Calculated properties

Q: What does r2SCAN+rVV10 give for Ce2AsI2 in P-3m1, no. 164?
A: The volume is 35 Å³ per atom.

Task: estimate the HSE06 with spin–orbit coupling result for electrons in Sr3BN3 in P4/mmm.
Answer: highest power factor over relaxation time (with a coefficient of at least 100 microvolt per K, 900 K) 13 ×10¹⁰ W/(m K² s)

Task: estimate the r2SCAN+U result for monoclinic perovskite bismuth manganese trioxide in C2/c, no. 15.
Answer: isochoric specific heat at 298 K 0.327 J/(g K)

Q: What does r2SCAN+rVV10 give for Mg2CoSe3 in P-3m1, no. 164?
A: The volume is 19 Å³ per atom.

Task: estimate the hybrid DFT (HSE06) result for Si_O in amorphous Zr18.18Al18.18O63.64 (at.%) (⟨…⟩ over sites) (remark: this method missed its lab check; a learned potential made the glass; only 1 of 6 sites gave a value).
Answer: vertical level above valence band (charge +2 to +1) 4.66 eV and vertical level below conduction band (charge +2 to +1) 0.40 eV

Task: estimate the r2SCAN+rVV10 result for Sr6Bi2ON in Fm-3m, no. 225.
Answer: mean Bader basin volume (Sr) 20.6 Å³, mean Bader basin volume (Bi) 57.2 Å³, mean Bader basin volume (O) 17.6 Å³ and mean Bader basin volume (N) 20.1 Å³

Task: estimate the DFT (r2SCAN) result for the 155Gd Mössbauer spectrum of RbGd(SeO4)2 in C2/m, no. 12.
Answer: isomer shift against a source in SmPd3 (Gd) 0.55 mm/s, quadrupole coupling (Gd) -2.90 mm/s, field gradient Vzz (Gd) -6.59 ×10²¹ V/m² and field gradient's asymmetry (Gd) 0.31

Q: What does DFT (r2SCAN) give for Am5Ru2O12 in C2/m?
A: The mean Bader charge (Am) is 2.17 e, the mean Bader charge (Ru) is 1.76 e and the mean Bader charge (O) is -1.20 e.

Q: What does DFT (r2SCAN) give for V substituting for Ti in CaPd3Ti4O12 in Im-3 (1 in 8)?
A: The net spin moment of the cell is 1 μB and the largest spin moment on one atom is 0.954 μB.

Q: What does r2SCAN with spin–orbit coupling give for CuSn2As3 in Cc, no. 9 (remark: The undoped crystal's own electrons and holes change the coefficient by 10 μV/K or more up to 10¹⁹ per cm³ at 300 K, up to 10²⁰ at 600 K and up to 10²⁰ at 900 K, and the second set's often at heavier doping and lower temperature too. Those values, of which some even have their sign reversed, hang on the overlap, and on giving electrons and holes the same relaxation time. r2SCAN can close a real gap)?
A: The undoped Seebeck coefficient (third, 300 K) is -64 μV/K, the undoped Seebeck coefficient (third, 600 K) is -97 μV/K and the undoped Seebeck coefficient (third, 900 K) is -87 μV/K.

Task: estimate the DFT (r2SCAN) result for PdPt2Cu in R-3m, no. 166.
Answer: sizes of spin moments (with spin-orbit coupling, Pd) 0.28 μB and net spin moment (with spin-orbit coupling) 0.45 μB per formula unit

Task: estimate the DFT (r2SCAN) result for Nb6GaSn in Amm2, no. 38.
Answer: mean Bader charge (Nb) 0.30 e, mean Bader charge (Ga) -0.83 e and mean Bader charge (Sn) -0.99 e